* C15 CaPd2 (Fd-3m): r2SCAN meta-GGA vibrational entropy (50 K) 13.8 J/(mol K), vibrational entropy (100 K) 42.3 J/(mol K), vibrational entropy (200 K) 85.5 J/(mol K), vibrational entropy (298 K) 113.4 J/(mol K), vibrational entropy (600 K) 164.7 J/(mol K), vibrational entropy (1000 K) 202.5 J/(mol K)
* CoTeO4 (P21/c): r2SCAN+U vibrational entropy (50 K) 4.2 J/(mol K), vibrational entropy (100 K) 21.0 J/(mol K), vibrational entropy (200 K) 64.2 J/(mol K), vibrational entropy (298 K) 103.8 J/(mol K), vibrational entropy (600 K) 192.0 J/(mol K), vibrational entropy (1000 K) 264.0 J/(mol K)
* Ba3Hf2O5S2 (I4/mmm): r2SCAN meta-GGA vibrational entropy (50 K) 32 J/(mol K), vibrational entropy (100 K) 107 J/(mol K), vibrational entropy (200 K) 240 J/(mol K), vibrational entropy (298 K) 338 J/(mol K), vibrational entropy (600 K) 533 J/(mol K), vibrational entropy (1000 K) 682 J/(mol K)
* Sr2GeO4 (P21/c): r2SCAN meta-GGA vibrational entropy (50 K) 14.0 J/(mol K), vibrational entropy (100 K) 49.7 J/(mol K), vibrational entropy (200 K) 117.6 J/(mol K), vibrational entropy (298 K) 169.4 J/(mol K), vibrational entropy (600 K) 276.5 J/(mol K), vibrational entropy (1000 K) 361.9 J/(mol K)
* Sn5Rh3La2 (Ibam): r2SCAN meta-GGA vibrational entropy (50 K) 58 J/(mol K), vibrational entropy (100 K) 162 J/(mol K), vibrational entropy (200 K) 310 J/(mol K), vibrational entropy (298 K) 405 J/(mol K), vibrational entropy (600 K) 576 J/(mol K), vibrational entropy (1000 K) 703 J/(mol K)
* C16 NiZr2: r2SCAN meta-GGA vibrational entropy (50 K) 10.5 J/(mol K), vibrational entropy (100 K) 37.5 J/(mol K), vibrational entropy (200 K) 80.4 J/(mol K), vibrational entropy (298 K) 108.3 J/(mol K), vibrational entropy (600 K) 159.3 J/(mol K), vibrational entropy (1000 K) 197.4 J/(mol K)
* mercury(II) bromide iodide (HgIBr) (Cmc2_1): r2SCAN+rVV10 vibrational entropy (50 K) 53.1 J/(mol K), vibrational entropy (100 K) 93.9 J/(mol K), vibrational entropy (200 K) 141.6 J/(mol K), vibrational entropy (298 K) 170.7 J/(mol K), vibrational entropy (600 K) 222.6 J/(mol K), vibrational entropy (1000 K) 260.7 J/(mol K)
* SnCrMnO6 (P4_2nm): r2SCAN+U vibrational entropy (50 K) 3.6 J/(mol K), vibrational entropy (100 K) 23.4 J/(mol K), vibrational entropy (200 K) 80.1 J/(mol K), vibrational entropy (298 K) 136.8 J/(mol K), vibrational entropy (600 K) 266.4 J/(mol K), vibrational entropy (1000 K) 374.4 J/(mol K)